- Bi4SnS7 (P-3m1), CB electrons: HSE06 with spin–orbit coupling thermopower at 300 K for a doping level of 1e+18 cm⁻³ -352 μV K⁻¹, thermopower at 300 K for a doping level of 1e+19 cm⁻³ -162 μV K⁻¹, thermopower at 300 K for a doping level of 1e+20 cm⁻³ -46 μV K⁻¹